First-principles data

At the PBEsol level, ordered ScBiTe$_{0.75}$Se$_{0.25}$ in I4mm shows a unit-cell volume (24 atoms) of 622.4 Å³ and a volume per atom of 25.93 Å³.
At the PBEsol level, RuSe$_{2}$ in Pnnm shows a unit-cell volume of 107.8 Å³ and a number of formula units Z of 2.
At the PBE level, hexagonal Y$_{2}$O$_{3}$ in P-3m1 shows a unit-cell volume of 68.71 Å³, a number of atoms in the cell of 5 and a volume per atom of 13.74 Å³.
At the r²SCAN level, Ca$_{2}$MgNi$_{4}$Al$_{3}$ in P-4m2 shows a unit-cell volume of 172.0 Å³ and a number of formula units Z of 1.
At the PBEsol level, CsRbK2Se6 in Cm shows a unit-cell volume of 632.2 Å³, a number of atoms in the cell of 20 and a volume per atom of 31.61 Å³.
According to vdW-DF-cx, RhTe in R-3m has a unit-cell volume (hexagonal axes, Z = 6) of 262.6 Å³.
At the SCAN+rVV10 level, La$_{4}$Se$_{3}$ in R-3m shows a unit-cell volume (hexagonal axes) of 652.6 Å³ and a number of formula units Z of 3.
According to WC, cubic perovskite BaMoO$_{3}$ in Pm-3m has a unit-cell volume of 65.26 Å³, a number of formula units Z of 1 and a volume per atom of 13.05 Å³.
According to PBEsol, Ta$_{4}$Nb$_{2}$CN$_{2}$ in P1 has a unit-cell volume (9 atoms) of 119.5 Å³.
According to r²SCAN, Ir2SnB in P-62m has a unit-cell volume of 360.2 Å³ and a number of atoms in the cell of 24.
At the r²SCAN level, Mg$_{2}$ZrCu in I4/mmm shows a unit-cell volume of 306.2 Å³ and a number of atoms in the cell of 16.
At the MACE-MPA-0+D3(BJ) (machine-learned potential) level, ZnGeN$_{2}$ in R3m shows a unit-cell volume (hexagonal axes) of 142.1 Å³ and a number of atoms in the cell of 12.
According to r²SCAN, NaYbS2 in R-3m has a unit-cell volume (hexagonal axes, Z = 3) of 263.9 Å³.
According to rev-vdW-DF2, ordered Ge$_{2.5}$Si$_{0.5}$N$_{4}$ in I-4 has a unit-cell volume of 318.0 Å³ and a number of atoms in the cell of 28.
According to optB86b-vdW, antifluorite Na2S in Fm-3m has a unit-cell volume of 277.3 Å³ and a number of atoms in the cell of 12.
At the PET-OMAD-S (machine-learned potential) level, brookite TiO2 in Pbca shows a unit-cell volume (Z = 8) of 255.1 Å³.
At the r²SCAN level, Nb6Mo5Ti in Immm shows a unit-cell volume (Z = 2) of 403.0 Å³.
According to TM, Hf2FeN in P63/mmc has a unit-cell volume (8 atoms) of 112.1 Å³.
According to PBEsol, L12 TaRh$_{3}$ has a unit-cell volume (4 atoms) of 57.32 Å³ and a volume per atom of 14.33 Å³.
According to PBEsol, ScPt$_{2}$Sn in I4/mmm has a unit-cell volume (8 atoms) of 139.2 Å³.
At the r²SCAN level, SrAuSn$_{2}$Si in I4mm shows a unit-cell volume (10 atoms) of 245.5 Å³.
According to PET-MAD-S 1.6+D3(BJ) (machine-learned potential), AuAlS$_{2}$ in I-42d has a unit-cell volume of 328.4 Å³ and a number of formula units Z of 4.
At the PBEsol level, W$_{6}$IrPt in P4/mmm shows a unit-cell volume of 122.6 Å³ and a number of formula units Z of 1.
At the PBEsol level, PtSn in Pm-3m shows a unit-cell volume (2 atoms) of 36.79 Å³ and a volume per atom of 18.40 Å³.